* Hf3Cu4Si4 [Immm]: r2SCAN meta-GGA intensity reflection coefficient at 450 nm 52 %, intensity reflection coefficient at 550 nm 50 %, intensity reflection coefficient at 633 nm 47 %, intensity reflection coefficient at 650 nm 47 %